Computed values

Compound, Functional, Dimensionless screened Coulomb repulsion μ
A15 Mo3Si, a calculation of the electrons' pair interaction (RPA screening on LDA's bands), 0.18